## UIrB3 [P63/mmc]
r2SCAN results
U-projected spin moment magnitude from a calculation with spin-orbit coupling: 1.11 Bohr magnetons
total spin magnetic moment with spin-orbit coupling: 1.34 μB per formula unit

## Sc6Ga5Sb [Cmmm]
r2SCAN results
Sc-projected spin moment magnitude from a calculation with spin-orbit coupling: 0.35 Bohr magnetons